Computed values

With r2SCAN shifted to the HSE06 gap, we obtain for Bi2O2Te (space group I4/mmm) a calculated onset above band gap of 1.38 eV, an onset of direct absorption at 10 per μm of 1.91 eV, a direct absorption at 589 nm of 18 per μm and an efficiency of an ideal solar cell 0.5 μm thick by direct absorption of 1.2 %.
With r2SCAN+rVV10 with HSE06 band edges, we obtain for the point defect V_S in Mo2SeS3 (space group P3m1) (Wyck. 1b, frac. coords. 1/3 2/3 0.88) a transition level above valence band (0/-1) of 0.82 eV and a transition level below conduction band (0/-1) of 0.35 eV.
Calculations on NaAgZn4Sc2O8 (space group R-3m) with DFT-r2SCAN yield a bulk modulus of 133 GPa.
Calculations on the point defect Ga_Al (13-fold site) in Mn2FeAl3 (space group P4/mmm) (substitution level 1/12) with DFT-HSE06 yield a density of states within about 0.4 eV of the Fermi level of 0.356 states/eV per atom, a spin polarisation near the Fermi level of -38.73 %, a net spin moment of the cell of 26.89 μB and a largest spin moment on one atom of 3.773 μB.
With DFT-r2SCAN, we obtain for BaPbGe2O6 (space group Fm-3m) a longitudinal speed of sound in a polycrystal of 6.383 km/s, a transverse speed of sound in a polycrystal of 3.793 km/s and an elastic Debye temperature of 550.7 K.
Calculations on InGa4 (space group I4/mmm) with DFT-r2SCAN yield a states at the Fermi level of 0.34 per eV per atom.
With DFT-r2SCAN, we obtain for BaCuP (space group P6_3/mmc) a sunlight absorbed by an opaque piece of 63 %, a daylight through a 10 nm film of 34 %, a width of hyperbolic range of 0.00 eV and a mean interband ε2 from 800 to 2500 nm of 1.0.
Calculations on NaSr2Cd2Sb3 (space group Pnma) with r2SCAN+rVV10 yield an energy above hull of 0.0 meV/atom, a cohesive energy of 2.82 eV/atom, a density of 5.38 g/cm³ and a formation energy with spin-orbit coupling of -0.813 eV/atom.
Calculations on B2AsP (space group P-4m2) (1 + 1 superlattice) with GFN1-xTB (tight binding) yield a hole mass (harmonic mean over directions) of 0.215 m_e.
With r2SCAN+rVV10, we obtain for tetrasulfur dinitride (space group P4_2nm) a field gradient Vzz (N) of 5.58 ×10²¹ V/m², a field gradient's asymmetry (N) of 0.62, a quadrupole coupling size (N) of 2.76 MHz and a highest NQR line (N) of 2.49 MHz.
Calculations on MnRu2PdCo2 (space group P4mm) with r2SCAN+rVV10 (remark: not the ground state; doubtful: it relaxed to a cell whose proportions differ from the given one's by over 8%) yield a magnetic moment of 1.97 μB per atom.
Calculations on Sn3Se3S (space group Cmcm) with r2SCAN+rVV10 yield a mean Bader basin volume (Sn) of 20.5 Å³, a mean Bader basin volume (Se) of 30.2 Å³ and a mean Bader basin volume (S) of 33.1 Å³.
Calculations on Y3Mg3RhCuAu (space group P-6) with DFT-r2SCAN yield an interband ε2 (3 eV) of 9.8 and an interband ε2 (5 eV) of 4.8.
Calculations on CaSnAs (space group P4/nmm) with r2SCAN+rVV10 yield a bulk modulus of 49 GPa.
Calculations on dysprosium (space group R-3m) with DFT-r2SCAN yield an elastic constant (C11) of 82.4 GPa, an elastic constant (C12) of 25.4 GPa, an elastic constant (C13) of 16.9 GPa, an elastic constant (C33) of 87.6 GPa, an elastic constant (C44) of 25.4 GPa and an elastic constant (C14) of 4.8 GPa.
Calculations on K3AcPu2S6 (space group C2/m) with r2SCAN+rVV10 yield an electron mass (along a) of 6.3 m_e and an electron mass (along b) of 8.1 m_e.